Simulation summary

Within SevenNet-l3i5 (machine-learned potential), tetragonal Ni₅PbSi in P4/mmm, no. 123 is found to have a wavenumber of the lowest-lying optical phonon at the Brillouin zone centre (negative if imaginary) of 94.49 cm-1.
The (100) surface of Cu8Se in I4/mmm (3.9 Å film) was studied in optPBE-vdW (remark: doubtful), where its average DOS within approximately ±0.2 eV of the Fermi level equals 0.340 states/eV per atom.
amorphous Zn₀.₄Sn₀.₃₁Al₀.₁₉Ga₀.₁O₁.₄₅₅ was studied in r2SCAN+rVV10 (remark: a learned potential made the glass; this method failed its lab check; its conductivities tend to be low), where its κAF(600 K) equals 0.933 W m-1 K-1.
Within MACE-MPA-0+D3(BJ) (machine-learned potential), Na3Ba3As2Bi in P-62m (remark: without LO-TO splitting) is found to have a highest optical phonon frequency at Γ of 174 cm-1.